Computed values

r2SCAN+rVV10 run on K3Sc3NpTe8 (No. 166) finished: unit-cell volume (hexagonal axes) = 1542 Å³, number of atoms in the cell = 45
vdW-DF2 run on In4PAs2Sb (Amm2) finished: unit cell volume (16 atoms) = 540.8 Å³, volume per atom = 33.80 Å³
r2SCAN run on AgSb (No. 38) finished: unit cell volume (12 atoms) = 287.0 Å³
PBE run on In4Sb3As (No. 121) finished: conventional cell volume = 433.6 Å³, number of formula units Z = 2
r2SCAN run on NbPt12Ga3 (No. 123) finished: unit-cell volume (16 atoms) = 242.2 Å³, volume per atom = 15.14 Å³
BEEF-vdW run on Pt2Cu3Ni3 (No. 69) finished: unit cell volume = 409.3 Å³, number of formula units Z = 4
r2SCAN run on Sr2Pd (No. 139) finished: cell volume (Z = 2) = 208.4 Å³
PBE run on YSc2AlGa2N6 (No. 25) finished: unit-cell volume = 134.1 Å³, number of atoms in the cell = 12